DFT results

tantalum zirconium carbide (TaZrC) (P3m1), on the lattice of HfZrC
functional: DFT (r2SCAN)
frequency of the lowest Γ-point optical mode (negative values denote imaginary frequencies): 115.1 cm⁻¹

vanadium molybdenum fluoride (VMoF$_6$) (R$\bar{3}$), +0.75% uniaxial strain along [11-20]
functional: hybrid DFT (HSE06)
frequency of the lowest Γ-point optical mode (negative values denote imaginary frequencies): 98.59 cm⁻¹

Sb2O2Se (I4/mmm)
functional: SevenNet-0 (machine-learned potential)
frequency of the lowest Γ-point optical mode (negative values denote imaginary frequencies): -60.95 cm⁻¹

MgZr2C (R-3m)
functional: PET-OMAD-S (machine-learned potential)
frequency of the lowest Γ-point optical mode (negative values denote imaginary frequencies): 128.4 cm⁻¹

Cd5S2SeTe2 (R3m)
functional: DFT (PBEsol)
frequency of the lowest Γ-point optical mode (negative values denote imaginary frequencies): 21.96 cm⁻¹
direction-averaged lattice contribution to the thermal conductivity at 300 K: 2.799 W/(m K)
lattice thermal conductivity perpendicular to the c axis at 300 K: 3.250 W/(m K)
average lattice thermal conductivity of the isotopically pure crystal at 300 K: 2.832 W/(m K)

cesium barium bromide (CsBaBr$_3$) (I4/mcm)
functional: DFT (PBEsol)
frequency of the lowest Γ-point optical mode (negative values denote imaginary frequencies): -27.44 cm⁻¹
relative permittivity ε$_r$ (electronic contribution, averaged over directions): 2.884
long-wavelength refractive index n$_∞$ averaged over polarisation directions: 1.698
linear birefringence (e-ray index minus o-ray index): 0.026

ZrSiC2 (P63mc)
functional: DFT (PBEsol)
frequency of the lowest Γ-point optical mode (negative values denote imaginary frequencies): 41.89 cm⁻¹

lutetium niobium nitride (LuNbN$_2$) (P6$_3$/mmc)
functional: PET-MAD-S 1.6 (machine-learned potential)
frequency of the lowest Γ-point optical mode (negative values denote imaginary frequencies): 88.09 cm⁻¹

Y-Pd-Ag compound YPdAg$_4$ (R3m)
functional: MACE-MPA-0 (machine-learned potential)
frequency of the lowest Γ-point optical mode (negative values denote imaginary frequencies): 30.79 cm⁻¹

Ba$_2$ClInO$_3$ (P4/nmm)
functional: DFT (PBEsol)
frequency of the lowest Γ-point optical mode (negative values denote imaginary frequencies): 38.94 cm⁻¹
relative permittivity ε$_r$ (electronic contribution, averaged over directions): 4.233
long-wavelength refractive index n$_∞$ averaged over polarisation directions: 2.057
linear birefringence (e-ray index minus o-ray index): -0.018

Ge$_6$O$_8$Si (F$\bar{4}$3m)
functional: MACE-MPA-0 (machine-learned potential)
frequency of the lowest Γ-point optical mode (negative values denote imaginary frequencies): -86.11 cm⁻¹

Mg$_2$OS (Cmmm)
functional: r2SCAN+D3(BJ)-ATM
frequency of the lowest Γ-point optical mode (negative values denote imaginary frequencies): 58.90 cm⁻¹
relative permittivity ε$_r$ (electronic contribution, averaged over directions): 3.423
long-wavelength refractive index n$_∞$ averaged over polarisation directions: 1.850

Nb-Cu-Al compound Nb$_2$CuAl$_3$ (R$\bar{3}$m)
functional: DFT (PBEsol)
frequency of the lowest Γ-point optical mode (negative values denote imaginary frequencies): 130.4 cm⁻¹

L12 Ni3Sn (Pm-3m), +3% biaxial strain in the (001) plane, other dimensions held
functional: DFT (r2SCAN)
frequency of the lowest Γ-point optical mode (negative values denote imaginary frequencies): 123.4 cm⁻¹

lithium strontium phosphide (LiSrP) (P$\bar{6}$m2)
functional: DFT (LDA)
frequency of the lowest Γ-point optical mode (negative values denote imaginary frequencies): 134.8 cm⁻¹

C$_6$MgN$_6$O$_6$Pb$_2$ (R$\bar{3}$)
functional: DFT (r2SCAN)
frequency of the lowest Γ-point optical mode (negative values denote imaginary frequencies): 59.21 cm⁻¹

lithium calcium thorium telluride (Li$_2$CaThTe$_4$) (P2/m)
functional: PET-OMat-S (machine-learned potential)
frequency of the lowest Γ-point optical mode (negative values denote imaginary frequencies): 44.71 cm⁻¹

dry ice (CO$_2$), at 4 GPa
functional: HSE06+D3
frequency of the lowest Γ-point optical mode (negative values denote imaginary frequencies): 92.22 cm⁻¹

niobium zirconium titanium nitride (Nb$_2$ZrTiN$_4$) (P3m1)
functional: DFT (PBEsol)
frequency of the lowest Γ-point optical mode (negative values denote imaginary frequencies): 108.5 cm⁻¹
basal-plane resistivity due to electron-phonon scattering at 300 K: 64.54 micro-ohm cm
phonon-limited electrical resistivity ρ$_c$ at 300 K: 36.04 micro-ohm cm
EPC constant λ: 0.721
mean free path l$_e$ of conduction electrons at 300 K: 3.662 nm

CsClF (I4/mmm)
functional: DFT (PBEsol)
frequency of the lowest Γ-point optical mode (negative values denote imaginary frequencies): 35.98 cm⁻¹

strontium gold indium germanide (SrAuIn$_2$Ge) (I4mm), -0.5% uniaxial strain along [110]
functional: hybrid DFT (HSE06)
frequency of the lowest Γ-point optical mode (negative values denote imaginary frequencies): 57.04 cm⁻¹

Ca3Pt4Zn (I4/mmm)
functional: PET-OMAD-S (machine-learned potential)
frequency of the lowest Γ-point optical mode (negative values denote imaginary frequencies): 58.77 cm⁻¹

W-Fe compound WFe$_2$ (Fd$\bar{3}$m)
functional: DFT (r2SCAN)
frequency of the lowest Γ-point optical mode (negative values denote imaginary frequencies): 130.1 cm⁻¹

BeSb$_4$Si$_2$Zn (I$\bar{4}$)
functional: DFT (PBEsol)
frequency of the lowest Γ-point optical mode (negative values denote imaginary frequencies): 64.26 cm⁻¹